DFT results

* Pd8SbP2 (space group #12): r2SCAN resistivity times mean free path along worst axis 19.6 ×10⁻¹⁶ Ω m²
* Al6Pt5 (space group #71): r2SCAN volume 15.1 Å³/atom